Mn1 Na2 O8 Sr1 V2 (P2$_{1}$/c, #14) by r2SCAN+U -> elastic modulus c$_{44}$ 32.8 GPa, elastic modulus c$_{55}$ 38.6 GPa, elastic modulus c$_{66}$ 36.0 GPa, elastic modulus c$_{15}$ 2.1 GPa, elastic modulus c$_{25}$ 1.8 GPa, elastic modulus c$_{35}$ 4.6 GPa
Cr1 O2 (Fm$\bar{3}$m, #225), constrained to the WO$_{2}$ lattice by hybrid DFT (HSE06) -> largest atomic spin magnetic moment 2.341 Bohr magnetons
MoOBr2 (C2/m), at 6 GPa by rev-vdW-DF2 -> average volume per atom 19 Å^3/atom
Pd1 Rh1 Y2 (Pmc2$_{1}$, #26) by DFT (r2SCAN) -> imaginary part of the interband dielectric function at 3 eV 13, imaginary part of the interband dielectric function at 5 eV 6.3
orthorhombic perovskite BaTiO$_{3}$, F substituting for O (F$_\text{O}$), crystallographic site 4e at (0.5, 0.24, 0.27), synthesis conditions most favoring the defect by r2SCAN with HSE06 band edges (remark: further charges may be stable; By its imaginary polar vibration the perfect crystal would distort at 0 K, and these numbers are for the undistorted form) -> formation energy with the Fermi level at midgap -1.48 eV
BiMgO3 (P21/c), (010) surface, ending in O over 2 O, from the bulk band edges by DFT (r2SCAN) -> CBM depth below vacuum 4.2 eV
Bi1 Te1 Ti3(001) slab (P2$_{1}$/m, #11) by DFT (r2SCAN) -> r2SCAN-calculated adsorption energy E$_{ads}$ for COOH -1.50 eV, r2SCAN-calculated adsorption energy E$_{ads}$ for HCOO -3.21 eV, ΔE$_{ad}$(COOH) − ΔE$_{ad}$(HCOO) from DFT with r²SCAN 1.716 eV
Ca1 Fe2 Si2 (I4/mmm, #139), under uniaxial strain of -2% in the [001] direction by hybrid DFT (HSE06) -> calculated bandgap energy 0.0 eV
fcc Pd (110)/tetragonal Bi$_{2}$O$_{2}$Se (103) interface by r2SCAN+rVV10 with HSE06 band edges (remark: this method failed a lab check: a barrier's change between two metals on one substrate) -> n-type barrier height 0.0328 eV, p-type barrier height 0.916 eV
Co1 Ir2 (P$\bar{3}$m1, #164) by DFT (r2SCAN) -> unscreened Drude plasma energy 6.79 eV, lowest bare plasma energy over all polarisations 4.36 eV, plasmonic quality factor −ε$_{1}$/ε$_{2}$ at 633 nm 0.94, α$_{s}$ (opaque sample) 22 %, fraction of daylight transmitted by a 10-nm-thick film 14 %, spectral width of the hyperbolic regime 0.00 eV
Ga5P2AsSb2 (R3m) by PET-MAD-S 1.6 (machine-learned potential) (remark: without LO-TO splitting) -> highest Γ-point phonon frequency 368 cm⁻¹
Pt2SeS (P-4m2), electrons by HSE06 + spin-orbit coupling -> maximum PF/τ at 300 K with a Seebeck coefficient of at least 100 μV/K in magnitude 11 ×10¹⁰ W/(m K² s)
Mn2 Nb1 O8 Zr1 (Cmmm, #65) by r2SCAN+U -> bulk modulus B 197 GPa
BaAlNpO6 (P312) by DFT (r2SCAN) -> energy above the convex hull 142 meV per atom, E$_{coh}$ 5.97 eV/atom, ρ$_{calc}$ 5.97 g/cm³, heat of formation with spin-orbit effects included -3.016 eV/atom
NbTeSe (R3m) by r2SCAN+rVV10 -> normalized volume derivative of the magnetic moment, (V/M)(dM/dV) 0.98, bulk modulus (K) 34.8 GPa
Ag1 Ca2 Pt1 (P2$_{1}$/m, #11) by DFT (r2SCAN) -> real relative permittivity (n² − k²) at 633 nm -3.6, ε″(633 nm) 16
Ni1 O6 Os1 Rb2 (P$\bar{3}$m1, #164) by r2SCAN+U shifted to the HSE06 gap -> calculated optical absorption onset relative to E$_{g}$ 0.27 eV, E$_{onset}$ (direct absorption, α = 10/μm) 2.34 eV, 589 nm absorption coefficient due to k-conserving transitions 0.74 per μm, limiting efficiency of a 0.5-micrometre-thick solar cell based on the direct absorption spectrum 17.5 %
Mo1 Te6 W2 (P3m1, #156) by r2SCAN+rVV10 shifted to the HSE06 gap -> calculated optical absorption onset relative to E$_{g}$ 0.16 eV, E$_{onset}$ (direct absorption, α = 10/μm) 1.58 eV, 589 nm absorption coefficient due to k-conserving transitions 26 per μm, limiting efficiency of a 0.5-micrometre-thick solar cell based on the direct absorption spectrum 29.2 %
Ni1 S6 Zr3 (R$\bar{3}$, #148) by DFT (r2SCAN) -> elastic modulus c$_{15}$ -12.1 GPa
C$_{14}$H$_{15}$FeNO$_{2}$ (P2$_{1}$, #4) by r2SCAN+rVV10 -> formation energy -0.1 eV/atom
B1 La2 Pd1 Pt6 (R$\bar{3}$m, #166) by DFT (r2SCAN) -> perceptual lightness L* 78, CIELAB a* -1, b* 7, chroma C* 7
Cu1 In4 S8 Sb1 (R3m, #160), p-type carriers by HSE06 + spin-orbit coupling -> peak relaxation-time-normalized power factor at 300 K 23 ×10¹⁰ W/(m K² s), peak relaxation-time-normalized power factor at 600 K 34 ×10¹⁰ W/(m K² s), peak relaxation-time-normalized power factor at 900 K 39 ×10¹⁰ W/(m K² s)
In1 Sr4 Zn1 (P4/mmm, #123), +2.4% strain along [001], no Poisson relaxation by hybrid DFT (HSE06) -> calculated bandgap energy 0.0 eV
Mg3 Ti1 Zr12 (P4/mmm, #123) by DFT (r2SCAN) -> imaginary part of the interband dielectric function at 3 eV 16, imaginary part of the interband dielectric function at 5 eV 5.8